When cobalt gallium germanide (Co4Ga3Ge) (P4/mmm) (ε_[110] = +0.5%, uniaxial) is calculated with PBEsol+DMFT, the γel is 33.072 mJ/(mol K²).
When RePd2Co intermetallic (I4/mmm) is calculated with PBEsol+DMFT, the γel is 9.184 mJ/(mol K²).
We ran PBEsol+DMFT on ZrNb2MoC4 (R-3m) and found that its γel is 6.584 mJ/(mol K²).
We ran PBEsol+DMFT on cobalt nickel oxide (Co3NiO8) (R-3m) and found that its γel is 54.90 mJ/(mol K²).
When Co7Ru intermetallic (I4/mmm) is calculated with PBEsol+DMFT, the γel is 289.04 mJ/(mol K²).
We ran PBEsol+DMFT on Sc2FeAl4Sn2 intermetallic (I4/mmm) and found that its γel is 6.615 mJ/(mol K²).
When the (111) facet of Ir3Rh intermetallic (Pm-3m) (film thickness 4.4 Å) is calculated with PBEsol+DMFT, the γel is 19.952 mJ/(mol K²).
When SrFeN2 (Cmce) is calculated with PBEsol+DMFT, the γel is 12.796 mJ/(mol K²).
We ran PBEsol+DMFT on Hf2FeCoNi2GaAl (Pmm2) and found that its γel is 22.648 mJ/(mol K²).
When Ba2PtFeZn6 (Fm-3m) (at 8 GPa) is calculated with PBEsol+DMFT, the γel is 14.34 mJ/(mol K²).
We ran PBEsol+DMFT on NiSn4 intermetallic (I4/mmm) (biaxially strained by +1.2% in the (001) plane) and found that its γel is 6.335 mJ/(mol K²).
We ran PBEsol+DMFT on yttrium nickel zinc nitride (Y3Ni3Zn2N2) (R-3m) and found that its γel is 12.27 mJ/(mol K²).
When ScHfIrPd (F-43m) is calculated with PBEsol+DMFT, the γel is 5.468 mJ/(mol K²).
When titanium indium nitride (Ti3InN) (Pm-3m) is calculated with PBEsol+DMFT, the γel is 13.940 mJ/(mol K²).
We ran PBEsol+DMFT on CoSeBr (Pmmn) and found that its γel is 3.597 mJ/(mol K²).
When Cs2Fe4Se3S (Amm2) is calculated with PBEsol+DMFT, the γel is 13.79 mJ/(mol K²).
We ran PBEsol+DMFT on WCo7 (Fm-3m) (+1% biaxial strain in the (001) plane) and found that its γel is 72.080 mJ/(mol K²).
When VCo2Ga intermetallic (Pm-3m) is calculated with PBEsol+DMFT, the γel is 25.312 mJ/(mol K²).
We ran PBEsol+DMFT on nickel vanadium oxide (NiVO4) (C2/m) and found that its γel is 18.564 mJ/(mol K²).
We ran PBEsol+DMFT on RhNi2Ag3 (P4/mmm) (on the lattice of RhNi2Zn3) and found that its γel is 38.850 mJ/(mol K²).
When TiAl3N4 (Pm-3m) is calculated with PBEsol+DMFT, the γel is 4.456 mJ/(mol K²).
When MnBSi (P2_1/m) is calculated with PBEsol+DMFT, the γel is 1.293 mJ/(mol K²).
When Ni3Co4Al (P4/mmm) is calculated with PBEsol+DMFT, the γel is 96.88 mJ/(mol K²).
We ran PBEsol+DMFT on PtCo8 intermetallic (I4/mmm) and found that its γel is 143.01 mJ/(mol K²).
We ran PBEsol+DMFT on NbPt2 intermetallic (Immm) and found that its γel is 3.984 mJ/(mol K²).
When YCu7O12 (Im-3) is calculated with PBEsol+DMFT, the γel is 26.92 mJ/(mol K²).
When the (0001) facet of RhZn2Ga intermetallic (P6_3/mmc) (film thickness 4.0 Å) is calculated with PBEsol+DMFT, the γel is 4.332 mJ/(mol K²).
We ran PBEsol+DMFT on Ti4AgAl3 intermetallic (I4/mmm) and found that its γel is 22.408 mJ/(mol K²).
We ran PBEsol+DMFT on ScCoRhSn intermetallic (Pmmm) (remark: doubtful: the result may owe much to the strain of another method's geometry) and found that its γel is 18.880 mJ/(mol K²).
In the lab, unstrained CoB (Pnma) shows a Sommerfeld coefficient of 0.66 mJ/(mol K²). We ran PBEsol+DMFT on cobalt boride (CoB) (Pnma) ((010) in-plane biaxial strain of +3%, no out-of-plane cell relaxation) and found that its γel is 1.092 mJ/(mol K²).
We ran PBEsol+DMFT on Rh3Sn4 (R-3m) and found that its γel is 13.468 mJ/(mol K²).
We ran PBEsol+DMFT on Ti6WCo5 intermetallic (Immm) and found that its γel is 40.91 mJ/(mol K²).